ordered Ga1.5Al0.5O3 (space group R-3), substitutional Ho on the Ga site (HoGa), Wyckoff 6c, x = 0, y = 0, z = 0.18
functional: r2SCAN with HSE06 band edges
N_unpaired (excluding 4f, q = +1): 1
N_unpaired (excluding 4f, q = 0): 0.00

CdErCsTe$_3$ (space group #63), erbium-site iron
functional: r2SCAN+rVV10 with HSE06 band edges
N_unpaired (excluding 4f, q = -1): 4
N_unpaired (excluding 4f, q = -2): 3

CuS7SiY3 (space group P6_3), substitutional Ho on the Y site (HoY)
functional: r2SCAN with HSE06 band edges
N_unpaired (excluding 4f, q = +1): 1
N_unpaired (excluding 4f, q = 0): 0.00

rhombohedral indium trifluoride (space group R-3c), Sm on the In site
functional: r2SCAN with HSE06 band edges
N_unpaired (excluding 4f, q = +1): 1
N_unpaired (excluding 4f, q = 0): 0.00

NaPrTe2 (space group Fd-3m), Na antisite on the Pr site (NaPr)
functional: r2SCAN+rVV10 with HSE06 band edges
remark: further charges may be stable
N_unpaired (excluding 4f, q = 0): 0.00
N_unpaired (excluding 4f, q = -1): 1
N_unpaired (excluding 4f, q = -2): 0.00

Cs3DyS6Tb2 (space group C2/m), Tb vacancy (VTb)
functional: r2SCAN+rVV10 with HSE06 band edges
remark: further charges may be stable
N_unpaired (excluding 4f, q = +3): 0.00
N_unpaired (excluding 4f, q = +1): 0.00
N_unpaired (excluding 4f, q = -2): 1
N_unpaired (excluding 4f, q = -3): 0.00